DFT results

At the r²SCAN level, La2Pd3PtSi4 (P-4m2) shows a NN Pd–Si separation of 2.46 angstrom, a NN Pt–Si separation of 2.49 angstrom and a NN La–Si separation of 3.25 angstrom.
At the HSE06 with spin–orbit coupling level, CaSc2Se4 (P2/m) shows an intrinsic σ/τ at 900 K of 0.00086 ×10¹⁸ per Ω m s.
According to r²SCAN, BaCu2(AsO4)2 (P21/c) has a ⟨q_Bader⟩(Ba) of 1.70 e, a ⟨q_Bader⟩(Cu) of 1.26 e, a ⟨q_Bader⟩(As) of 2.79 e and a ⟨q_Bader⟩(O) of -1.22 e.
At the r²SCAN level, RbAuTeSe2 (C2/c) shows an average nearest-neighbor distance around Rb (CN = 9) of 3.680 angstrom.
According to r²SCAN, Ba6Ag3N (P21/c) has an electric field gradient (EFG) Vzz at nitrogen nuclei of 0.84 ×10²¹ V/m², a η of the EFG at N of 0.48, an absolute value of eQV_zz/h at the nitrogen nucleus of 0.413 MHz and a highest ν_NQR(N) of 0.359 MHz.
According to r²SCAN, Y4SnCSb (Cmcm) has a perceptual lightness L* of 70, an a* of -2, a b* value of 2 and a C* of 3.
According to r²SCAN, Be2Al2O5 (P2221) has a ρ_calc of 1.53 g/cm^3 and a cohesive energy per atom of 5.98 eV/atom.
According to PBEsol with spin–orbit coupling, Au3TiTe4 (P-43m) has a resistivity temperature coefficient α at 300 K of 0.35 % per K, a ρ(77 K) of 24 μΩ·cm, a 300 K resistivity of a 8 nm line along the most conductive of the three axes of 140 μΩ·cm, an electronic mean free path λ at T = 300 K weighted by contribution to the current of 3.0 nm, a Drude lifetime τD at T = 300 K of 7.6 fs and a Wiedemann–Franz estimate of κe at T = 300 K of 6.6 W/m·K.
According to r²SCAN, HfNiPdIn (F-43m) has a number of 5s electrons per indium atom in filled states of 1.1, an occupied In 5s band center relative to the Fermi level of -6.75 eV, a number of 5p electrons per indium atom in filled states of 2.6 and an occupied In 5p band center relative to the Fermi level of -3.31 eV.
At the TM level, MgHf2C (R-3m) shows a N(E) within ~0.2 eV of EF of 0.459 states/eV per atom and an average band velocity magnitude at EF of 3.680 10⁵ m/s.
According to r²SCAN, a (111) slab of moly disilicide (Cccm) has an E_surf of 2.25 J m-2.
At the r²SCAN+rVV10 level, C14H9Cu2N5S2 (P-1) shows a Pugh's ratio B/G of 2.62, a speed of sound (longitudinal) of 4.26 km s⁻¹, a speed of sound (transverse waves) of 2.14 km s⁻¹, a Debye velocity of 2.40 km s⁻¹, a Debye temperature of 325 K and a minimum lattice contribution to the thermal conductivity of 0.98 W/m·K.
At the r²SCAN level, HfAgAu2 (Pmmn) shows a number of 5d electrons per hafnium atom in filled states of 3.2, an occupied Hf 5d band center relative to the Fermi level of -3.03 eV, a number of 4d electrons per silver atom in filled states of 9.8, an occupied Ag 4d band center relative to the Fermi level of -5.22 eV, a number of 5d electrons per gold atom in filled states of 9.6 and an occupied Au 5d band center relative to the Fermi level of -5.20 eV.
According to r²SCAN+rVV10 shifted to the HSE06 gap, C22H24Cl2N2O4 (P-1) has a refractive index extrapolated to infinite wavelength of 1.78, an electronic dielectric constant of 3.16, a n at 589 nm of 1.85, a birefringence Δn at long wavelengths of 0.333, a refractive-index anisotropy at 589 nm of 0.433 and an energy at which direct absorption first reaches 1 per micrometre of 3.37 eV.
According to r²SCAN, Zr2AsTe (P63/mmc) has an absolute value of eQV_zz/h at the arsenic nucleus of 16.3 MHz, a highest ν_NQR(As) of 8.16 MHz, an electric field gradient (EFG) Vzz at tellurium nuclei of 2.80 ×10²¹ V/m² and a η of the EFG at Te of 0.00.
At the r²SCAN level, the interface between La and Cd2SeTe(001) shows an interface energy E_int of -3.68 J m-2.
At the r²SCAN with HSE06 band edges level, interstitial O in Na2UO2(P2O7) (Pna21) shows an emission FWHM at 300 K for hole capture in charge state -2 of 0.64 eV.
At the PET-OMat-S (machine-learned potential) level, B6Si (R-3m) (remark: without LO-TO splitting) shows an ω_max(Γ) of 976 cm-1.
According to r²SCAN+rVV10 shifted to the HSE06 gap, Cs2ThBrCl5 (I4mm) has a n⊥c (λ = 589 nm) of 1.75 and a real part of the refractive index for E ∥ c at 589 nm of 1.76.
According to r²SCAN with spin–orbit coupling, SrBiO3 (C2/c) (remark: The undoped crystal's own electrons and holes change the coefficient by 10 μV/K or more up to 10¹⁸ per cm³ at 600 K and up to 10¹⁹ at 900 K, and the second set's often at heavier doping and lower temperature too. Those values, of which some even have their sign reversed, hang on the gap, and on giving electrons and holes the same relaxation time. r2SCAN usually makes a gap too narrow. HSE06 gives these bands a gap of 1.29 eV) has a largest principal value of the undoped σ/τ tensor at 600 K of 0.0049 ×10¹⁸ per Ω m s, a largest principal value of the undoped σ/τ tensor at 900 K of 0.12 ×10¹⁸ per Ω m s, an undoped electrical conductivity normalised by relaxation time τ (second principal axis, 600 K) of 0.0037 ×10¹⁸ per Ω m s, an undoped electrical conductivity normalised by relaxation time τ (second principal axis, 900 K) of 0.093 ×10¹⁸ per Ω m s, a σ3/τ (undoped, 600 K) of 0.0033 ×10¹⁸ per Ω m s and a σ3/τ (undoped, 900 K) of 0.086 ×10¹⁸ per Ω m s.
At the PBEsol level, IrNiCu (P3m1) shows an average volume per atom of 12.2 A^3/atom.
At the r²SCAN level, a (010) slab of Sc5Si2S3 (C2/m) shows an E_surf of 0.75 J m-2.
According to r²SCAN+U, MgFeCrO4 (P4122) (T/K = 600) has a frequency at 50% cumulative lattice thermal conductivity for 100 nm grains of 99 cm-1 and a frequency at 90% cumulative lattice thermal conductivity for 100 nm grains of 200 cm-1.
At the r²SCAN+rVV10 level, K4HgAs2 (R-3m) shows a K RMS displacement per axis at 298 K of 0.177 angstrom, a Hg RMS displacement per axis at 298 K of 0.148 angstrom and an As RMS displacement per axis at 298 K of 0.150 angstrom.